First-principles data

Task: estimate the r²SCAN result for ScAg₂Ga₂ in R3̄m.
Answer: principal component of the electric field gradient at the scandium site 0.01 ×10²¹ V/m², principal component of the electric field gradient at the silver site 2.24 ×10²¹ V/m², EFG asymmetry parameter η at the Ag site 0.00, principal component of the electric field gradient at the gallium site 6.39 ×10²¹ V/m², EFG asymmetry parameter η at the Ga site 0.00 and magnitude of the Ga quadrupole coupling constant 26.4 MHz

Q: What does r²SCAN+rVV10 give for SI₂O₆ in C2/c?
A: The calculated volume deformation potential of the minimum direct band gap is -0.55 eV and the B is 26.6 GPa.

Q: What does r²SCAN give for EuAu₅In in I4̄m2?
A: The cell volume per atom is 20.4 Å³ per atom.

Task: estimate the r²SCAN result for NiPt in P1̄.
Answer: K0 220 GPa

Q: What does HSE give for Ga4SiGeS2 in I-4?
A: The cell volume per atom is 22.0 Å³ per atom.

Task: estimate the r²SCAN with HSE06 band edges result for F on O's site in SrCu2O2 in I41/amd.
Answer: zero-phonon line for hole capture in charge state 0 1.92 eV, lattice relaxation energy for hole capture by the 0 charge state 0.68 eV, average phonon energy for hole capture in charge state 0 25 meV, ΔEb (classical, nonradiative hole capture, q = 0) 0.56 eV, peak photon energy emitted if hole capture by the 0 charge state is radiative 1.24 eV and emission FWHM at 300 K for hole capture in charge state 0 0.46 eV

Task: estimate the r²SCAN result for CrB-type ScSi.
Answer: bare Drude plasma energy 4.00 eV, minimum unscreened plasma energy over polarizations 2.37 eV, energy of the lowest plasmon mode 16.32 eV, percentage of solar radiation absorbed by an opaque slab 50 %, visible light transmittance of a 10 nm film 31 % and spectral width of the hyperbolic regime 0.42 eV

Q: What does MS-B86bl give for La₃ScS₄ in Cmmm (remark: doubtful: it includes the strain energy of another functional's geometry)?
A: The ΔEf is -2.03 eV atom⁻¹.